DFT results

Within GGA-PBE, InBr (indium(I) bromide) (space group Cmcm, orthorhombic) is found to have a cell volume (Z = 4) of 273.7 Å³.

Within LDA, Ti3Ru (space group P4/mmm, tetragonal) is found to have a cell volume (Z = 1) of 59.36 Å³.

HfZr2Se6 (space group P-31m) was studied in PET-OMat-S+D3(BJ) (machine-learned potential), where its cell volume equals 219.1 Å³, its number of atoms in the cell equals 9 and its volume per atom equals 24.35 Å³.

GeSi5N8 (space group I-4, tetragonal) was studied in PET-MAD-S 1.6 (machine-learned potential), where its cell volume equals 274.8 Å³, its number of formula units Z equals 2 and its volume per atom equals 9.815 Å³.